Calculated properties

We ran DFT (PBEsol) on 4H-carborundum ((10-10) in-plane biaxial strain of -0.5%) and found that its lowest zone-centre optic mode frequency (negative when imaginary) is 187.3 cm-1, its directionally averaged lattice thermal conductivity κ_L at 300 K is 434.5 W/(m·K), its κ_ph(300 K) perpendicular to the c axis is 462.8 W/(m·K), its lattice thermal conductivity parallel to c (300 K) is 377.8 W/(m·K) and its κ_l,avg (300 K, no isotope scattering) is 490.6 W/(m·K). When SiC (4H, P63mc) is measured, the thermal conductivity is 4.9 W/(cm K) (very high purity, lightly n-type). When unstrained SiC (4H, P63mc) is measured, the thermal conductivity is 471 W/(m K) (single crystal, in the basal plane, 300 K, semi-insulating) and the thermal conductivity is 324 W/(m K) (single crystal, along c, 300 K, semi-insulating).

When SrMgAu₂Ge₂ (space group P-3m1, #164) is calculated with DFT (PBEsol), the lowest zone-centre optic mode frequency (negative when imaginary) is 53.18 cm-1, the 300 K lattice-scattering resistivity in the basal plane is 27.07 micro-ohm cm, the phonon-limited resistivity along the c axis at 300 K is 49.15 micro-ohm cm, the electron-phonon interaction constant lambda is 0.606 and the mean free path l_e of conduction electrons at 300 K is 6.019 nm.

When Pd2Ni (space group I4/mmm) (+2% uniaxial strain along [001]) is calculated with DFT (PBEsol), the lowest zone-centre optic mode frequency (negative when imaginary) is 126.7 cm-1.

When Li₂TlAsI₆ (space group R-3, #148) (uniaxially strained by +2% along [0001]) is calculated with DFT (PBEsol), the lowest zone-centre optic mode frequency (negative when imaginary) is 31.63 cm-1, the average electronic part of the relative permittivity is 6.030 and the long-wavelength index of refraction (isotropic average) is 2.456.

When NpAl₃ (space group Pm-3m, #221) (uniaxially strained by +3% along [110]) is calculated with DFT (r2SCAN) (remark: not the ground state; doubtful), the lowest zone-centre optic mode frequency (negative when imaginary) is 158.5 cm-1.

We ran DFT-LDA on TaBrCl (space group P3m1, #156) (remark: doubtful: the cells may be in different spin or electronic states, so their differences needn't come from the stated change) and found that its lowest zone-centre optic mode frequency (negative when imaginary) is 145.6 cm-1.

When WRh₃ (space group P6₃/mmc, #194) is calculated with PET-OMat-S (machine-learned potential), the lowest zone-centre optic mode frequency (negative when imaginary) is 97.08 cm-1.

We ran DFT (PBEsol) on Li₃GdAs₂ (space group P-3m1, #164) and found that its lowest zone-centre optic mode frequency (negative when imaginary) is 114.4 cm-1.

When SnMo₂S₅Se (space group Cm, #8) is calculated with r²SCAN+rVV10, the lowest zone-centre optic mode frequency (negative when imaginary) is 78.43 cm-1.

When KLiMg₃O₄ (space group Cm, #8) is calculated with hybrid DFT (HSE06), the lowest zone-centre optic mode frequency (negative when imaginary) is 109.7 cm-1.

We ran HISS on Sc₂SnAs (space group R-3m, #166) and found that its lowest zone-centre optic mode frequency (negative when imaginary) is 109.9 cm-1.

When zinc-blende beryllium selenide (shear strain of +1.5% between the [001] and [110] directions) is calculated with DFT (PBEsol), the lowest zone-centre optic mode frequency (negative when imaginary) is 505.6 cm-1, the directionally averaged lattice thermal conductivity κ_L at 300 K is 110.1 W/(m·K) and the κ_l,avg (300 K, no isotope scattering) is 264.9 W/(m·K).

When TaNbRh6 (space group P4/mmm) is calculated with PET-OMAD-S (machine-learned potential), the lowest zone-centre optic mode frequency (negative when imaginary) is 123.5 cm-1.

We ran DFT (PBEsol) on InAlN2 (space group R3m) (+0.8% biaxial strain in the (10-10) plane) and found that its lowest zone-centre optic mode frequency (negative when imaginary) is 138.5 cm-1, its directionally averaged lattice thermal conductivity κ_L at 300 K is 76.72 W/(m·K), its κ_ph(300 K) perpendicular to the c axis is 85.43 W/(m·K), its lattice thermal conductivity parallel to c (300 K) is 59.32 W/(m·K) and its κ_l,avg (300 K, no isotope scattering) is 77.51 W/(m·K).

We ran PET-OMAD-S (machine-learned potential) on Sr2Pb4Sb3As (space group Cm) and found that its lowest zone-centre optic mode frequency (negative when imaginary) is 24.89 cm-1.

We ran DFT (r2SCAN) on HfTiPd2W2 (space group Imm2) (+1.5% uniaxial strain along [010]) and found that its lowest zone-centre optic mode frequency (negative when imaginary) is -36.05 cm-1.

We ran hybrid DFT (HSE06) on A15 Mo₃Ir (under uniaxial strain of +2% in the [111] direction, other dimensions fixed) and found that its lowest zone-centre optic mode frequency (negative when imaginary) is 67.38 cm-1.

When In₄AlP₄Sb (space group Imm2, #44) is calculated with GFN1-xTB (tight binding), the lowest zone-centre optic mode frequency (negative when imaginary) is -30.99 cm-1.

When In₃GaAlN₅ (space group Cm, #8) is calculated with DFT (PBEsol), the lowest zone-centre optic mode frequency (negative when imaginary) is 83.23 cm-1.

When Ti₅SSe₉ (space group P3m1, #156) is calculated with rVV10, the lowest zone-centre optic mode frequency (negative when imaginary) is 16.72 cm-1.

When BeCu₂SiS₄ (space group I-42m, #121) ((100) in-plane biaxial strain of +3%) is calculated with r²SCAN+D4, the lowest zone-centre optic mode frequency (negative when imaginary) is 105.0 cm-1, the average electronic part of the relative permittivity is 6.604 and the long-wavelength index of refraction (isotropic average) is 2.570.

We ran DFT (r2SCAN) on Ga₃Al₂BAs₆ (space group P3m1, #156) ((0001) in-plane biaxial strain of +1.6%, no out-of-plane cell relaxation) and found that its lowest zone-centre optic mode frequency (negative when imaginary) is 43.98 cm-1.

We ran DFT (PBEsol) on AsNO (space group Cc) and found that its lowest zone-centre optic mode frequency (negative when imaginary) is 175.3 cm-1.

We ran MACE-MPA-0 (machine-learned potential) on LaGa₂Ge₂ (space group P-3m1, #164) and found that its lowest zone-centre optic mode frequency (negative when imaginary) is 57.38 cm-1.